{"compound": "ordered BeSn0.5Ge0.5As2", "space_group": "I-4, tetragonal", "system": "electron carriers", "method": "r2SCAN + spin-orbit coupling", "remark": "The undoped crystal's own electrons and holes change the coefficient by 10 μV/K or more up to 10¹⁸ per cm³ at 900 K, and the second set's often at heavier doping and lower temperature too. Those values hang on the gap, and on giving electrons and holes the same relaxation time. r2SCAN usually makes a gap too narrow. HSE06 gives these bands a gap of 1.19 eV", "maximum PF/τ at 300 K [×10¹⁰ W/(m K² s)]": 8.8, "maximum PF/τ at 600 K [×10¹⁰ W/(m K² s)]": 35, "maximum PF/τ at 900 K [×10¹⁰ W/(m K² s)]": 76}
{"compound": "lanthanum monosilicate", "space_group": "C2/c, monoclinic", "system": "holes in the valence band", "method": "r2SCAN + spin-orbit coupling", "maximum PF/τ at 300 K [×10¹⁰ W/(m K² s)]": 8.1, "maximum PF/τ at 600 K [×10¹⁰ W/(m K² s)]": 9.7, "maximum PF/τ at 900 K [×10¹⁰ W/(m K² s)]": 8.9}
{"compound": "LaHO", "space_group": "P4/nmm", "system": "electrons", "method": "HSE06 + spin-orbit coupling", "maximum PF/τ at 300 K [×10¹⁰ W/(m K² s)]": 3.6}
{"compound": "sodium monosilicide", "space_group": "C2/c, monoclinic", "system": "electron carriers", "method": "r2SCAN + spin-orbit coupling", "maximum PF/τ at 300 K [×10¹⁰ W/(m K² s)]": 23, "maximum PF/τ at 600 K [×10¹⁰ W/(m K² s)]": 61, "maximum PF/τ at 900 K [×10¹⁰ W/(m K² s)]": 84}
{"compound": "CaInBr3", "space_group": "Cmcm, orthorhombic", "system": "holes in the valence band", "method": "HSE06 + spin-orbit coupling", "maximum PF/τ at 300 K [×10¹⁰ W/(m K² s)]": 5.0, "maximum PF/τ at 600 K [×10¹⁰ W/(m K² s)]": 12}
{"compound": "rubidium aluminate", "space_group": "Fd-3m, cubic", "system": "electron carriers", "method": "r2SCAN + spin-orbit coupling", "maximum PF/τ at 300 K [×10¹⁰ W/(m K² s)]": 2.6, "maximum PF/τ at 600 K [×10¹⁰ W/(m K² s)]": 7.3, "maximum PF/τ at 900 K [×10¹⁰ W/(m K² s)]": 13}
{"compound": "SrAu2GeSe4", "space_group": "I222, orthorhombic", "system": "holes in the valence band", "method": "r2SCAN + spin-orbit coupling", "remark": "The undoped crystal's own electrons and holes change the coefficient by 10 μV/K or more up to 10¹⁸ per cm³ at 900 K, and the second set's often at heavier doping and lower temperature too. Those values hang on the gap, and on giving electrons and holes the same relaxation time. r2SCAN usually makes a gap too narrow. HSE06 gives these bands a gap of 1.11 eV", "maximum PF/τ at 300 K [×10¹⁰ W/(m K² s)]": 4.0, "maximum PF/τ at 600 K [×10¹⁰ W/(m K² s)]": 10, "maximum PF/τ at 900 K [×10¹⁰ W/(m K² s)]": 16}
{"compound": "lead disulfide", "space_group": "I4/mcm, tetragonal", "system": "holes in the valence band", "method": "r2SCAN + spin-orbit coupling", "remark": "The undoped crystal's own electrons and holes change the coefficient by 10 μV/K or more up to 10¹⁸ per cm³ at 300 K, up to 10¹⁹ at 600 K and up to 10¹⁹ at 900 K, and the second set's often at heavier doping and lower temperature too. Those values, of which some even have their sign reversed, hang on the gap, and on giving electrons and holes the same relaxation time. r2SCAN usually makes a gap too narrow. HSE06 gives these bands a gap of 0.25 eV", "maximum PF/τ at 300 K [×10¹⁰ W/(m K² s)]": 7.1, "maximum PF/τ at 600 K [×10¹⁰ W/(m K² s)]": 26, "maximum PF/τ at 900 K [×10¹⁰ W/(m K² s)]": 56}
{"compound": "strontium hydride chloride", "space_group": "P4/nmm, tetragonal", "system": "electron carriers", "method": "HSE06 + spin-orbit coupling", "highest power factor normalised by the relaxation time at 900 K with a Seebeck coefficient of magnitude no less than 100 microvolts per K [×10¹⁰ W/(m K² s)]": 16}
{"compound": "In2S3", "space_group": "I41md", "system": "electrons", "method": "r2SCAN + spin-orbit coupling", "maximum PF/τ at 300 K [×10¹⁰ W/(m K² s)]": 2.2, "maximum PF/τ at 600 K [×10¹⁰ W/(m K² s)]": 6.0, "maximum PF/τ at 900 K [×10¹⁰ W/(m K² s)]": 10}
{"compound": "wurtzite-kesterite CZSiS", "system": "holes in the valence band", "method": "r2SCAN + spin-orbit coupling", "maximum PF/τ at 300 K [×10¹⁰ W/(m K² s)]": 11, "maximum PF/τ at 600 K [×10¹⁰ W/(m K² s)]": 25, "maximum PF/τ at 900 K [×10¹⁰ W/(m K² s)]": 34}
{"compound": "ordered Mg0.5Zn0.5Se", "space_group": "P3m1, trigonal", "system": "electron carriers", "method": "r2SCAN + spin-orbit coupling", "maximum PF/τ at 300 K [×10¹⁰ W/(m K² s)]": 1.7, "maximum PF/τ at 600 K [×10¹⁰ W/(m K² s)]": 4.5, "maximum PF/τ at 900 K [×10¹⁰ W/(m K² s)]": 8.1}
{"compound": "spinel cadmium thioindate", "system": "holes in the valence band", "method": "HSE06 + spin-orbit coupling", "maximum PF/τ at 300 K [×10¹⁰ W/(m K² s)]": 35, "maximum PF/τ at 600 K [×10¹⁰ W/(m K² s)]": 46, "maximum PF/τ at 900 K [×10¹⁰ W/(m K² s)]": 56}
{"compound": "BaSrTa2O7", "space_group": "Immm, orthorhombic", "system": "electron carriers", "method": "r2SCAN + spin-orbit coupling", "maximum PF/τ at 300 K [×10¹⁰ W/(m K² s)]": 6.5, "maximum PF/τ at 600 K [×10¹⁰ W/(m K² s)]": 18, "maximum PF/τ at 900 K [×10¹⁰ W/(m K² s)]": 30}
{"compound": "CdO", "space_group": "F-43m", "system": "holes", "method": "r2SCAN + spin-orbit coupling", "remark": "The undoped crystal's own electrons and holes change the coefficient by 10 μV/K or more up to 10¹⁹ per cm³ at 300 K, up to 10²⁰ at 600 K and up to 10²⁰ at 900 K, and the second set's often at heavier doping and lower temperature too. Those values, of which some even have their sign reversed, hang on the gap, and on giving electrons and holes the same relaxation time. r2SCAN usually makes a gap too narrow. HSE06 gives these bands a gap of 0.97 eV", "maximum PF/τ at 300 K [×10¹⁰ W/(m K² s)]": 19, "maximum PF/τ at 600 K [×10¹⁰ W/(m K² s)]": 50, "maximum PF/τ at 900 K [×10¹⁰ W/(m K² s)]": 78}
{"compound": "RbLi2(BH4)3", "space_group": "P6_222, hexagonal", "system": "electron carriers", "method": "HSE06 + spin-orbit coupling", "maximum PF/τ at 300 K [×10¹⁰ W/(m K² s)]": 3.0, "maximum PF/τ at 600 K [×10¹⁰ W/(m K² s)]": 7.0, "maximum PF/τ at 900 K [×10¹⁰ W/(m K² s)]": 9.9}
{"compound": "CoAuSe2", "space_group": "R-3m, rhombohedral", "system": "electron carriers", "method": "r2SCAN + spin-orbit coupling", "remark": "The undoped crystal's own electrons and holes change the coefficient by 10 μV/K or more up to 10²⁰ per cm³ at 300 K, up to 10²⁰ at 600 K and up to 10²¹ at 900 K, and the second set's often at heavier doping and lower temperature too. Those values hang on the overlap, and on giving electrons and holes the same relaxation time. r2SCAN can close a real gap. HSE06 gives these bands a gap of 0.36 eV", "maximum PF/τ at 300 K [×10¹⁰ W/(m K² s)]": 14, "maximum PF/τ at 600 K [×10¹⁰ W/(m K² s)]": 50, "maximum PF/τ at 900 K [×10¹⁰ W/(m K² s)]": 88}
{"compound": "lanthanum oxide bromide", "space_group": "P4/nmm, tetragonal", "system": "holes in the valence band", "method": "HSE06 + spin-orbit coupling", "maximum PF/τ at 300 K [×10¹⁰ W/(m K² s)]": 12, "maximum PF/τ at 600 K [×10¹⁰ W/(m K² s)]": 32, "maximum PF/τ at 900 K [×10¹⁰ W/(m K² s)]": 49}
{"compound": "KBN2H6", "space_group": "P2_1, monoclinic", "system": "holes in the valence band", "method": "r2SCAN + spin-orbit coupling", "remark": "The holes are so heavy that they may hop rather than move in bands, which the calculation assumes", "maximum PF/τ at 300 K [×10¹⁰ W/(m K² s)]": 15, "maximum PF/τ at 600 K [×10¹⁰ W/(m K² s)]": 22, "maximum PF/τ at 900 K [×10¹⁰ W/(m K² s)]": 24}
{"compound": "Ag3GeF7", "space_group": "Cm", "system": "holes", "method": "HSE06 + spin-orbit coupling", "remark": "The holes are so heavy that they may hop rather than move in bands, which the calculation assumes", "maximum PF/τ at 300 K [×10¹⁰ W/(m K² s)]": 13, "maximum PF/τ at 600 K [×10¹⁰ W/(m K² s)]": 15, "maximum PF/τ at 900 K [×10¹⁰ W/(m K² s)]": 14}
{"compound": "Rb3AlO3", "space_group": "C2/m, monoclinic", "system": "holes in the valence band", "method": "HSE06 + spin-orbit coupling", "remark": "The holes are so heavy that they may hop rather than move in bands, which the calculation assumes", "maximum PF/τ at 300 K [×10¹⁰ W/(m K² s)]": 6.1, "maximum PF/τ at 600 K [×10¹⁰ W/(m K² s)]": 7.8, "maximum PF/τ at 900 K [×10¹⁰ W/(m K² s)]": 7.4}
{"compound": "YCu2InO4", "space_group": "P-3m1, trigonal", "system": "electron carriers", "method": "HSE06 + spin-orbit coupling", "maximum PF/τ at 300 K [×10¹⁰ W/(m K² s)]": 3.9, "maximum PF/τ at 600 K [×10¹⁰ W/(m K² s)]": 9.3, "maximum PF/τ at 900 K [×10¹⁰ W/(m K² s)]": 14}
{"compound": "YOF", "space_group": "Fddd", "system": "electrons", "method": "HSE06 + spin-orbit coupling", "maximum PF/τ at 300 K [×10¹⁰ W/(m K² s)]": 3.0, "maximum PF/τ at 600 K [×10¹⁰ W/(m K² s)]": 8.4, "maximum PF/τ at 900 K [×10¹⁰ W/(m K² s)]": 15}
{"compound": "Ba4O3", "space_group": "P-43m, cubic", "system": "holes in the valence band", "method": "r2SCAN + spin-orbit coupling", "remark": "The undoped crystal's own electrons and holes change the coefficient by 10 μV/K or more up to 10¹⁸ per cm³ at 300 K, up to 10¹⁹ at 600 K and up to 10²⁰ at 900 K, and the second set's often at heavier doping and lower temperature too. Those values, of which some even have their sign reversed, hang on the gap, and on giving electrons and holes the same relaxation time. r2SCAN usually makes a gap too narrow. HSE06 gives these bands a gap of 0.46 eV", "maximum PF/τ at 300 K [×10¹⁰ W/(m K² s)]": 16, "maximum PF/τ at 600 K [×10¹⁰ W/(m K² s)]": 42, "maximum PF/τ at 900 K [×10¹⁰ W/(m K² s)]": 58}
{"compound": "ordered CdSn0.5Si0.5As2", "space_group": "I-4, tetragonal", "system": "holes in the valence band", "method": "HSE06 + spin-orbit coupling", "highest power factor normalised by the relaxation time at 300 K with a Seebeck coefficient of magnitude no less than 100 microvolts per K [×10¹⁰ W/(m K² s)]": 8.5}
{"compound": "AgAlSiSe4", "space_group": "I-4", "system": "electrons", "method": "r2SCAN + spin-orbit coupling", "highest power factor normalised by the relaxation time at 300 K with a Seebeck coefficient of magnitude no less than 100 microvolts per K [×10¹⁰ W/(m K² s)]": 3.1, "highest power factor normalised by the relaxation time at 600 K with a Seebeck coefficient of magnitude no less than 100 microvolts per K [×10¹⁰ W/(m K² s)]": 20}
{"compound": "ordered Hg0.5Cd0.5Te", "space_group": "P3m1, trigonal", "system": "electron carriers", "method": "r2SCAN + spin-orbit coupling", "remark": "The undoped crystal's own electrons and holes change the coefficient by 10 μV/K or more up to 10¹⁸ per cm³ at 600 K and up to 10¹⁹ at 900 K, and the second set's often at heavier doping and lower temperature too. Those values hang on the gap, and on giving electrons and holes the same relaxation time. r2SCAN usually makes a gap too narrow. HSE06 gives these bands a gap of 0.34 eV", "highest power factor normalised by the relaxation time at 300 K with a Seebeck coefficient of magnitude no less than 100 microvolts per K [×10¹⁰ W/(m K² s)]": 0.44, "highest power factor normalised by the relaxation time at 600 K with a Seebeck coefficient of magnitude no less than 100 microvolts per K [×10¹⁰ W/(m K² s)]": 1.4, "highest power factor normalised by the relaxation time at 900 K with a Seebeck coefficient of magnitude no less than 100 microvolts per K [×10¹⁰ W/(m K² s)]": 3.3}
{"compound": "Ba2BiScO6", "space_group": "Fm-3m", "system": "electrons", "method": "HSE06 + spin-orbit coupling", "maximum PF/τ at 300 K [×10¹⁰ W/(m K² s)]": 11, "maximum PF/τ at 600 K [×10¹⁰ W/(m K² s)]": 30, "maximum PF/τ at 900 K [×10¹⁰ W/(m K² s)]": 50}
{"compound": "HgAsP", "space_group": "R3m", "system": "electrons", "method": "HSE06 + spin-orbit coupling", "highest power factor normalised by the relaxation time at 300 K with a Seebeck coefficient of magnitude no less than 100 microvolts per K [×10¹⁰ W/(m K² s)]": 16}
{"compound": "calcium titanate-type magnesium aluminium oxide", "system": "electron carriers", "method": "r2SCAN + spin-orbit coupling", "maximum PF/τ at 300 K [×10¹⁰ W/(m K² s)]": 2.6, "maximum PF/τ at 600 K [×10¹⁰ W/(m K² s)]": 7.2, "maximum PF/τ at 900 K [×10¹⁰ W/(m K² s)]": 13}
{"compound": "zirconium(IV) selenide", "space_group": "R-3m, rhombohedral", "system": "holes in the valence band", "method": "r2SCAN + spin-orbit coupling", "remark": "The undoped crystal's own electrons and holes change the coefficient by 10 μV/K or more up to 10¹⁹ per cm³ at 600 K and up to 10¹⁹ at 900 K, and the second set's often at heavier doping and lower temperature too. Those values, of which some even have their sign reversed, hang on the gap, and on giving electrons and holes the same relaxation time. r2SCAN usually makes a gap too narrow. HSE06 gives these bands a gap of 0.71 eV", "highest power factor normalised by the relaxation time at 300 K with a Seebeck coefficient of magnitude no less than 100 microvolts per K [×10¹⁰ W/(m K² s)]": 7.9}
{"compound": "BiTe2", "space_group": "C2/m, monoclinic", "system": "electron carriers", "method": "r2SCAN + spin-orbit coupling", "remark": "The undoped crystal's own electrons and holes change the coefficient by 10 μV/K or more up to 10¹⁸ per cm³ at 300 K, up to 10¹⁹ at 600 K and up to 10²⁰ at 900 K, and the second set's often at heavier doping and lower temperature too. Those values, of which some even have their sign reversed, hang on the gap, and on giving electrons and holes the same relaxation time. r2SCAN usually makes a gap too narrow. HSE06 gives these bands a gap of 0.15 eV", "highest power factor normalised by the relaxation time at 300 K with a Seebeck coefficient of magnitude no less than 100 microvolts per K [×10¹⁰ W/(m K² s)]": 3.9}